Calculated properties

crystal & symmetry & method & result \\
\hline
Ru$_{3}$Si$_{2}$Zr & P$\bar{3}$m1 & DFT (PBEsol) & unit cell volume 82.67 Å³; number of formula units Z 1; volume per atom 13.78 Å³ \\
CdPb3Ga4O10 & P1 & SevenNet-0 (machine-learned potential) & unit cell volume (Z = 1) 297.7 Å³ \\